- Ba2Ta3O8 (space group C2/m): r2SCAN meta-GGA ⟨dNN⟩ (Ta site, 6-fold coordination) 2.072 angstrom